DFT results

r2SCAN predicts that Rh4In3Ga intermetallic (#123) has a C11 of 282 GPa, a C12 of 102 GPa, a C13 of 155 GPa, a C33 of 226 GPa, a C44 of 85.2 GPa and a C66 of 75.3 GPa.
r2SCAN+rVV10 and r2SCAN predicts that germanium difluoride (#19) (remark: signs depend on the cell's orientation) has a piezoelectric charge coefficient d14 of 18.3 pC/N, a piezoelectric charge coefficient d25 of 21.1 pC/N and a piezoelectric charge coefficient d36 of 32.6 pC/N.
r2SCAN+rVV10 predicts that CsCuNpSe3 (Cmcm) has an E_hull of 0.0 meV atom⁻¹, a cohesive energy (E_coh) of 4.38 eV/atom, a ρ_calc of 6.45 g cm⁻³ and an E_form (SOC) of -1.382 eV/atom.
HSE06 + SOC gives p-type transport in yttrium silver fluoride YAgF4 (#123) (remark: The holes are so heavy that they may hop rather than move in bands, which the calculation assumes) a Seebeck coefficient (1e+18 cm⁻³ doping, 600 K) of 886 μV K⁻¹, a Seebeck coefficient (1e+19 cm⁻³ doping, 600 K) of 687 μV K⁻¹, a Seebeck coefficient (1e+20 cm⁻³ doping, 600 K) of 488 μV K⁻¹ and a Seebeck coefficient (1e+21 cm⁻³ doping, 600 K) of 288 μV K⁻¹.
r2SCAN predicts that Sc5CSe4 (#139) has a perceptual lightness L* of 55, an a* coordinate in CIELAB color space of -4, a color parameter b* of -1 and a CIELAB chroma of 4.
r2SCAN+D3(BJ) gives a nanosheet of SnTeS4 (#10) (4 layers thick) a cleaving energy of 0.3 J/m^2.
r2SCAN+rVV10 predicts that O1-nickel dioxide (#164) has an enthalpy of formation of -0.9 eV/atom.
r2SCAN gives Sc2NiCu intermetallic (#123) a ħω_p (intraband, unscreened) of 5.95 eV, a lowest bulk plasmon energy of 13.30 eV, a plasmonic FOM (−Re ε/Im ε) at 633 nm of 0.04, a solar energy absorption of an opaque layer of 40 %, a luminous transmittance T_lum for a 10 nm thin film of 45 % and a width of the hyperbolic region of 0.00 eV.
r2SCAN+rVV10 predicts that Im-3m Na(100) on Pm-3m ScAl3(100), fit 4 has a work of separation W_sep of 1.04 J/m^2, a minimum interfacial distance of 3.07 angstrom and a ΔΦ (film relative to the substrate) of -1.76 eV.
r2SCAN gives the (001) facet of barium nickel phosphide BaNi2P8 (#139) (NM calculation) (remark: perhaps lowered by a distortion) a surface energy σ of 0.4 J/m^2.
r2SCAN+rVV10 with HSE06 band edges gives the TiO2(112) (I41/amd)/V2MoO8(010) heterojunction a band offset VBM(film) − VBM(substrate) of -0.512 eV and a band offset CBM(film) − CBM(substrate) of 1.13 eV.
r2SCAN predicts that LaAu (Pnma) has a position of the reflectivity dip of 410 nm and a R at the reflectance dip of 31 %.
r2SCAN gives beta-bismuth tetratitanate an energy separation between the two highest valence bands of 0.13 eV.
r2SCAN with HSE06 band edges gives a vacancy on the O sublattice in Sr8PtSi2O14 (#5) (Wyckoff 4c, x = 0.04, y = 0.5, z = 0.76, in the chemical potential limit that most favors the defect) (remark: further charges may be stable) a formation energy (charge +1, Fermi level at VBM) of 0.40 eV and a formation energy (charge 0, Fermi level at VBM) of 1.49 eV.
r2SCAN gives Rb2KCmF6 (#14) a Vzz(Rb) of -2.84 ×10²¹ V/m², a Rb quadrupolar asymmetry parameter ηQ of 0.71, an unsigned quadrupole coupling constant (QCC) of Rb of 9.17 MHz, a highest Rb NQR frequency of 4.96 MHz, a Vzz(K) of -0.77 ×10²¹ V/m² and a K quadrupolar asymmetry parameter ηQ of 0.26.
HSE06 + SOC gives the molybdenum nickel phosphide MoNiP2 (#194) a thermoelectric power of the undoped crystal at 600 K with density-of-states scattering of 13 μV K⁻¹ and a thermoelectric power of the undoped crystal at 900 K with density-of-states scattering of 17 μV K⁻¹.
PBEsol predicts that the (0001) facet of WCuAl intermetallic (#151) (10.6-Å-thick slab) has a surface energy σ of 1.8 J/m^2.
r2SCAN predicts that SrCoSn2 intermetallic (#63) has a Vzz(Sr) of 1.87 ×10²¹ V/m², a Sr quadrupolar asymmetry parameter ηQ of 0.67, an unsigned quadrupole coupling constant (QCC) of Sr of 13.8 MHz, a highest Sr NQR frequency of 2.21 MHz, a Vzz(Co) of 3.51 ×10²¹ V/m² and a Co quadrupolar asymmetry parameter ηQ of 0.25.
PBEsol predicts that Ni5Pb intermetallic (#155) has a frequency of the lowest Γ-point optical mode (negative values denote imaginary frequencies) of 87.62 cm-1.
r2SCAN gives Ta6W intermetallic (#12) a real part of the dielectric constant at a wavelength of 633 nm of -1.2 and an imaginary dielectric function ε2(633 nm) of 11.
r2SCAN gives the zinc zirconium niobium oxide ZnZrNb2O8 (#3) (at 300 kelvin) a cubic force at classical thermal amplitudes (% of harmonic) of 14, a four-phonon scattering as a percentage of all scattering of heat-carrying phonons of 9 and a percentage contribution of tunneling to thermal conductivity of 17.
r2SCAN+rVV10 predicts that CsBaTaS4 (P21/m) has a mean energy of the filled sulfur 3p states measured from the valence band edge of -1.49 eV.
PET-OMat-S+D3(BJ) (machine-learned potential) predicts that PS2 (C2/m) has a frequency of the lowest Γ-point optical mode (negative values denote imaginary frequencies) of -179.6 cm-1.
r2SCAN predicts that TaMnRuSn (F-43m) has an energy separation between the two highest valence bands of 0.00 eV.